According to HSE06, SiGeO4 (space group P1) (+1% biaxial strain in the (100) plane, other dimensions held) has a computed direct gap E_g,dir of 6.426 eV.